Calculated properties

DFT-r2SCAN run on LuMn₄Be₁₀SiAs₉ (Cm) finished: net magnetic moment = 0.0 μB per atom
r²SCAN+rVV10 run on SeS₂ (selenium disulfide) (C2) finished: calculated band gap = 1.7 eV
r²SCAN+U run on V₄O₉ (Pnma) (remark: the magnetic order is undecided) finished: net magnetic moment = 0.2 μB per atom
r²SCAN+rVV10 run on a-Te₀.₄₂As₀.₂₉Ge₀.₁₆Si₀.₁₃ (remark: a learned potential made the glass) finished: density = 4.83 g/cm³
DFT-r2SCAN run on Li3La3InSi2 (P-62m) finished: mean interband ε2 from 800 to 2500 nm = 17
r²SCAN+rVV10 run on Pnma LaLuO3(001) on F-43m CdSe(110) finished: work of separation = 1.15 J/m², shortest distance across = 2.17 Å, interface dipole = -1.19 eV
r²SCAN with spin–orbit coupling run on Zn3SeS2 (Cc), holes finished: Seebeck coefficient at 600 K (doping 1e+18 per cm³) = 652 μV/K, Seebeck coefficient at 600 K (doping 1e+19 per cm³) = 455 μV/K, Seebeck coefficient at 600 K (doping 1e+20 per cm³) = 266 μV/K, Seebeck coefficient at 600 K (doping 1e+21 per cm³) = 117 μV/K
r²SCAN+rVV10 run on C14H12ClNO2S (P-1) finished: mean electron effective mass = 2.90 electron masses
r²SCAN+D3(BJ) run on N (nitrogen) (C2/c), under an applied pressure of 2 GPa finished: volume = 16 Å³ per atom
r²SCAN+rVV10 run on C10H10S8 (P-1) finished: energy above hull = 207 meV/atom, cohesive energy = 4.37 eV/atom, density = 1.73 g/cm³
DFT-PBEsol run on orthorhombic bismuth ferrite (remark: not the ground state) finished: calculated band gap = 0.0 eV
DFT-r2SCAN run on La₇Pd₂Ag₂ (Imm2) finished: nearest neighbours (La–Pd) = 2.96 Å, nearest neighbours (La–Ag) = 3.15 Å
r²SCAN+U+rVV10 shifted to the HSE06 gap run on TlCuCrCl₆ (C2) finished: refractive index at long wavelengths = 1.98, electronic permittivity = 3.90, refractive index at 589 nm = 2.13, birefringence at long wavelengths = 0.113, birefringence at 589 nm = 0.213, onset of direct absorption at 1 per μm = 2.32 eV
DFT-r2SCAN run on Ti2O (Cmcm) finished: reflectance (450 nm) = 53 %, reflectance (550 nm) = 53 %, reflectance (633 nm) = 55 %, reflectance (650 nm) = 55 %
MS1 run on VAg₃ (Pm3̄m), cell parameters taken from VPd₃ finished: net magnetic moment = 0.9 μB per atom
r²SCAN with HSE06 band edges run on La4Si2O7Se3 (I41/amd), O vacancy, site 16h at 0 0.03 0.17 (remark: further charges may be stable) finished: transition level above valence band (+2/0) = 1.35 eV, transition level below conduction band (+2/0) = 1.98 eV
DFT-r2SCAN run on YPd₄CuGa₂ (R3̄m) finished: width of hyperbolic range = 0.00 eV, mean interband ε2 from 800 to 2500 nm = 31
DFT-r2SCAN run on TaNb₆Rh (Amm2) finished: volume = 17 Å³ per atom
DFT-r2SCAN run on elpasolite Cs₂KAlF₆ finished: nearest neighbours (Al–F) = 1.83 Å, nearest neighbours (K–F) = 2.61 Å, nearest neighbours (Cs–F) = 3.16 Å
DFT-HSE06 run on Ba₃Gd₄O₉ (R32) finished: calculated least direct gap = 4.60 eV
DFT-r2SCAN run on Ba₃Pd₂Au₄ (C2/m) finished: states at the Fermi level = 0.33 per eV per atom
DFT-r2SCAN run on KNa₂SbO₄ (I4̄2m), cell parameters taken from RbNa₂SbO₄ finished: mean distance to the nearest neighbour = 2.121 Å, mean distance from the K site to its 8 nearest neighbours = 3.014 Å
r²SCAN with spin–orbit coupling run on Fe₃Pt (Fm3̄m) finished: orbital moments (spins along a, Pt) = 0.125 μB
DFT-r2SCAN run on CaAl₂Sb₂O₇ (R32), at a temperature of 600 K finished: lattice thermal conductivity within one 100 nm grain (a) = 2.2 W/(m K), lattice thermal conductivity within one 100 nm grain (b) = 2.2 W/(m K), lattice thermal conductivity within one 100 nm grain (c) = 1.9 W/(m K)
DFT (LDA) run on AuSe₂Br₆ (P1̄), under an applied pressure of 1 GPa finished: density of states within about 0.2 eV of the Fermi level = 0.319 states/eV per atom
r²SCAN+rVV10 shifted to the HSE06 gap run on cotunnite-type lead bromide (Pnma) finished: refractive index at 589 nm (along a) = 2.46, refractive index at 589 nm (along b) = 2.51, refractive index at 589 nm (along c) = 2.46 [experiment: refractive index = 2.53 (white light)]
r²SCAN+U run on MnFeSi2O6 (C2/c), at 300 K finished: frequency below which heat is carried (50%) = 71 cm-1, frequency below which heat is carried (90%) = 297 cm-1
r²SCAN+rVV10 run on C₄H₁₀N₈NiS₂ (C2/c) finished: field gradient Vzz (Ni) = -16.6 ×10²¹ V/m², field gradient's asymmetry (Ni) = 0.33, quadrupole coupling size (Ni) = 65.1 MHz, highest NQR line (Ni) = 33.1 MHz, field gradient Vzz (S) = 21.6 ×10²¹ V/m², field gradient's asymmetry (S) = 0.39
DFT-r2SCAN run on TbWC₂ (Pnma) finished: electrons per atom (filled shells, Tb 5d) = 2.1, electrons per atom (filled shells, W 5d) = 4.5, electrons per atom (filled shells, C 2p) = 3.2, band centre from the Fermi level (filled shells, C 2p) = -3.61 eV
DFT-r2SCAN run on Ir2VAl (P4/mmm) (remark: metallic, and in good metals electrons carry most of the heat) finished: bulk over shear modulus = 1.80, longitudinal sound speed = 5.68 km/s, transverse sound speed = 3.21 km/s, mean sound speed = 3.57 km/s, Debye temperature = 445 K, minimum lattice thermal conductivity = 1.2 W/(m K)
DFT-r2SCAN run on WMo₂ (Cmcm) finished: nearest neighbours (W–Mo) = 2.73 Å
r²SCAN+rVV10 run on SrCaTe₂ (P6₃/mmc) finished: mean Bader charge (Sr) = 1.47 e, mean Bader charge (Ca) = 1.48 e, mean Bader charge (Te) = -1.48 e